Crystal	Symmetry	Method	Result
Ag2NiS4V	P-42c, tetragonal	r²SCAN	unit-cell volume 375.5 Å³; number of formula units Z 2; volume per atom 23.47 Å³
Hf4PtSi5	Pmmn, orthorhombic	r²SCAN	unit-cell volume 325.0 Å³; number of formula units Z 2; volume per atom 16.25 Å³
chalcopyrite copper aluminum ditelluride	-	MACE-MPA-0+D3(BJ) (machine-learned potential)	unit-cell volume 433.5 Å³; number of formula units Z 4
KPRaS4	Pnma, orthorhombic	r2SCAN+rVV10	unit-cell volume (28 atoms) 812.3 Å³
Co7Rh3	C2/m, monoclinic	r²SCAN	unit-cell volume 241.2 Å³; number of formula units Z 2
Al2As3Ga4P3	P3m1, trigonal	PBE	unit-cell volume (12 atoms) 266.7 Å³
zincblende magnesium oxide	-	r²SCAN	unit-cell volume 95.06 Å³; number of formula units Z 4; volume per atom 11.88 Å³
Ba2DyBiO6	Fm-3m	r²SCAN	unit-cell volume 638.0 Å³; number of atoms in the cell 40
Sc2Ga2SiO8	C2/m	PBE	unit-cell volume 309.5 Å³; number of formula units Z 2
B20 cobalt monosilicide	-	PET-OMAD-S (machine-learned potential)	unit-cell volume (8 atoms) 84.30 Å³
Ba3Ca2N6Si2	C2/c, monoclinic	r²SCAN	unit-cell volume (Z = 4) 894.9 Å³
SrCd2Si2	P-3m1	PBEsol	unit-cell volume 122.1 Å³; number of formula units Z 1
Al2AsNa2Si	P4mm, tetragonal	PET-OMat-S (machine-learned potential)	unit-cell volume (Z = 1) 131.4 Å³
Ir3W	Pmmn, orthorhombic	PBEsol	unit-cell volume 114.7 Å³; number of atoms in the cell 8
CuScSe2	P3m1	HSEsol	unit-cell volume 81.96 Å³; number of atoms in the cell 4; volume per atom 20.49 Å³
Sn5Se2Te3	R-3m	PET-MAD-S 1.6 (machine-learned potential)	unit-cell volume (hexagonal axes) 912.9 Å³; number of formula units Z 3
LuMnRuSi2	I-4m2	HSE06	unit-cell volume (10 atoms) 160.2 Å³; volume per atom 16.02 Å³
CoNi9Sn8Ti8	P-42m, tetragonal	r²SCAN	unit-cell volume (26 atoms) 422.2 Å³; volume per atom 16.24 Å³
La2Ru4Sn3Zn	P-4m2, tetragonal	PBEsol	unit-cell volume (10 atoms) 208.1 Å³
VGe	P213	HSE12	unit-cell volume 110.9 Å³; number of atoms in the cell 8
NbRe	Cmmm	r²SCAN	unit-cell volume 64.45 Å³; number of atoms in the cell 4
Cu4IrTa	F-43m, cubic	optB86b-vdW	unit-cell volume (24 atoms) 304.7 Å³
Cu3TaTe2Se2	Cmm2	r2SCAN+rVV10	unit-cell volume 382.7 Å³; number of atoms in the cell 16
Ba4CaO15Ti5	P4/mmm, tetragonal	r²SCAN	unit-cell volume 312.0 Å³; number of formula units Z 1; volume per atom 12.48 Å³
Br12Li2MnZr2	P-31m, trigonal	r2SCAN+rVV10	unit-cell volume 479.1 Å³; number of formula units Z 1
Hf2Mn3Nb	R-3m, rhombohedral	MACE-MPA-0 (machine-learned potential)	unit-cell volume (hexagonal axes, 18 atoms) 283.7 Å³; volume per atom 15.76 Å³
ordered Hf0.5Zr0.5O2	P21, monoclinic	MACE-MPA-0 (machine-learned potential)	unit-cell volume 138.5 Å³; number of atoms in the cell 12; volume per atom 11.55 Å³
CoFe2Ni	Pmm2, orthorhombic	EAM (force field)	unit-cell volume (Z = 1) 45.17 Å³; volume per atom 11.29 Å³
Au2GeMnSe4	I-42m, tetragonal	HSE06	unit-cell volume (Z = 2) 406.8 Å³
CoCuIn	P63/mmc, hexagonal	PBE	unit-cell volume (6 atoms) 88.33 Å³; volume per atom 14.72 Å³
Cu2MoTi	Pmn21, orthorhombic	EAM (force field)	unit-cell volume 116.5 Å³; number of atoms in the cell 8
MnN2Sr	Pbca, orthorhombic	r²SCAN	unit-cell volume 917.8 Å³; number of formula units Z 16